MPB, on r2SCAN with the gap of HSE06 run on Sr4HfTi3O12 (space group I4mm) finished: shortest wavelength with anomalous dispersion in a waveguide = 667 nm
MPB, on r2SCAN with the gap of G0W0@r2SCAN run on hexagonal Al4SiC4, gap: G0W0 (remark: the shortest wavelength that was tried) finished: shortest wavelength with anomalous dispersion in a waveguide = 624 nm
r2SCAN+U with the gap of HSE06 run on Mg2Sn3O8 (space group P63mc) finished: shortest wavelength with anomalous dispersion in a waveguide = 633 nm